Task: estimate the r2SCAN result for WPt5 [Amm2].
Answer: cell volume V 184.6 Å³ and number of formula units Z 2

Task: estimate the PBEsol result for Pt2Pd3Ge2Sn3 [P3m1, trigonal].
Answer: cell volume V (10 atoms) 197.2 Å³